Calculations on interstitial H in γ-Y₂Si₂O₇ in P2₁/c with r2SCAN with HSE06 band edges yield a (+1/−1) defect level above the top of the valence band of 4.23 eV and a (+1/−1) defect level below the bottom of the conduction band of 2.50 eV.